{"compound": "CuHgAl4", "space_group": "P4/mmm", "method": "hybrid DFT (HSE06)", "mean atomic volume [Å^3/atom]": 18}
{"compound": "NaCa3Y4Ir16", "space_group": "P-43m", "method": "DFT (r2SCAN)", "mean atomic volume [Å^3/atom]": 18}
{"compound": "InTcI6", "space_group": "C2/m", "method": "r2SCAN+rVV10", "mean atomic volume [Å^3/atom]": 39}
{"compound": "CaNiZn2", "space_group": "Cmcm", "method": "DFT (r2SCAN)", "mean atomic volume [Å^3/atom]": 18}